{"compound": "Ni3Ti-type HfPt3(0001)", "method": "r²SCAN", "r2SCAN Ead(CO) [eV]": -1.841}